crystal	space group	case	functional	remark	result
KTbS₂	R-3m	N at the S position	r2SCAN+rVV10 with HSE06 band edges	-	photoluminescence linewidth at 300 K for recombination of a conduction-band electron with the defect in charge state 0 0.47 eV
SiS2	C2/c	-	r2SCAN+rVV10	-	modulus of rigidity 11 GPa; E 27 GPa
YCo₂GeN	Cmcm	-	r2SCAN	-	4d-projected electron count per Y site in the occupied bands 1.9; centre of gravity of the occupied Y 4d states with respect to the Fermi energy -3.24 eV; 3d-projected electron count per Co site in the occupied bands 7.8; centre of gravity of the occupied Co 3d states with respect to the Fermi energy -2.13 eV; 4s-projected electron count per Ge site in the occupied bands 1.4; centre of gravity of the occupied Ge 4s states with respect to the Fermi energy -9.73 eV
LaNiO₃	I4/mcm	-	r2SCAN+U	-	ε1 at 633 nm 1.3; imaginary part of the dielectric function at 633 nm 3.5
RbCeSe₂	R-3m	-	r2SCAN+rVV10	-	bulk modulus B 37 GPa
KEu₂Cl₆	P-31m	-	r2SCAN+rVV10	-	electric field gradient (EFG) Vzz at potassium nuclei 0.46 ×10²¹ V/m²; quadrupole asymmetry parameter for potassium 0.00; magnitude of the K quadrupole coupling constant 0.666 MHz; frequency of the uppermost K NQR line 0.333 MHz; electric field gradient (EFG) Vzz at chlorine nuclei -2.93 ×10²¹ V/m²; quadrupole asymmetry parameter for chlorine 0.09
Sr₃Au₂Al₃	Cmcm	-	r2SCAN	-	absorptive part of the interband relative permittivity at 0.5 eV 69; absorptive part of the interband relative permittivity at 0.75 eV 42; absorptive part of the interband relative permittivity at 1 eV 30; absorptive part of the interband relative permittivity at 1.25 eV 21; absorptive part of the interband relative permittivity at 1.5 eV 16; absorptive part of the interband relative permittivity at 2 eV 10
Na₃Pd₃Cd₂	P-62m	-	r2SCAN	-	NN Pd–Cd separation 2.81 Å; nearest-neighbour spacing d(Na–Na) 2.94 Å
La₃Ni₃Sn	P6₃/m	-	r2SCAN	-	La-5d N(EF) per eV per La atom 0.59; La-4f N(EF) per eV per La atom 0.056; Ni-3d N(EF) per eV per Ni atom 0.36; Sn-5s N(EF) per eV per Sn atom 0.016; Sn-5p N(EF) per eV per Sn atom 0.49
W₄Mn₃	R-3m	-	PBEsol	-	lowest optical-branch frequency at the BZ center (negative for an imaginary mode) 118.1 cm-1
Ba3Te2O9	P63/mmc	element: O	r2SCAN+rVV10, harmonic	-	1D u_rms(O) at 298 K (r2SCAN) 0.095 Å
InGa₃Al₃Sb₇	R3m	-	PET-OMAD-S (machine-learned potential)	-	lowest optical-branch frequency at the BZ center (negative for an imaginary mode) 24.54 cm-1; average lattice thermal conductivity at 300 K 11.09 W m-1 K-1; κL (⊥ c, 300 K) 12.56 W m-1 K-1; lattice contribution to the c-axis thermal conductivity at 300 K 8.150 W m-1 K-1; direction-averaged lattice contribution to the thermal conductivity at 300 K with every element isotopically pure 11.22 W m-1 K-1
ZrTiN₂	Cm	-	LDA	-	DOS within ~0.4 eV of EF 0.395 states/eV per atom
TiSi₂O₆	C2/c	N at the O position, 8f site at (0.12, 0.07, 0.63)	r2SCAN with HSE06 band edges	further charges may be stable	(+2/+3) thermodynamic transition level above the valence band edge 1.37 eV; (+2/+3) thermodynamic transition level below the conduction band edge 3.85 eV; (0/+2) thermodynamic transition level above the valence band edge 1.50 eV; (0/+2) thermodynamic transition level below the conduction band edge 3.71 eV; (-1/0) thermodynamic transition level above the valence band edge 2.42 eV; (-1/0) thermodynamic transition level below the conduction band edge 2.80 eV
Ba2LaTaO6	C2/m	-	r2SCAN with the gap of HSE06, with independent particles	-	maximum principal long-wavelength index of refraction 2.03; oscillator energy in the single-oscillator model of refractive index dispersion 9.4 eV
MnScInSe₃	Cmcm	-	r2SCAN+rVV10	-	E_hull 64 meV atom⁻¹; E_coh 4.25 eV atom⁻¹; mass density 5.18 g/cm^3
MnTi₂O₆	Pbcn	-	HSE06	-	average volume per atom 9.7 Å³ per atom
NdInVN3	P21/c	-	r2SCAN	-	average volume per atom 14.9 Å³ per atom
hexagonal palladium monotelluride	-	-	r2SCAN	-	mean phonon frequency ⟨ω⟩ for Pd atoms 100 cm-1; mean phonon frequency ⟨ω⟩ for Te atoms 100 cm-1
VFe3Ga	Cmcm	-	r2SCAN	-	nearest-neighbour spacing d(Fe–Fe) 2.45 Å; NN V–Fe separation 2.51 Å; NN Fe–Ga separation 2.54 Å
SrAl₂Se₄	Cccm	F at the Se position, position 8l, fractional coordinates 0.24, 0.92, 0, optimal growth conditions for incorporating the defect	r2SCAN+rVV10 with HSE06 band edges	-	defect formation energy E^f for a mid-gap Fermi level 1.50 eV
rock-salt plutonium arsenide	-	-	PBEsol	-	ΘD (elastic) 243.9 K
CuCd₂GaTe₄	Pmn2₁	-	r2SCAN	-	net spin moment 0.00 μB/atom
R-3m YOF(0001) on I4/mmm Bi2O2Se(101)	-	-	r2SCAN+rVV10 with HSE06 band edges	-	valence-band offset (YOF minus Bi₂O₂Se) -2.88 eV; conduction-band offset (YOF minus Bi₂O₂Se) 2.83 eV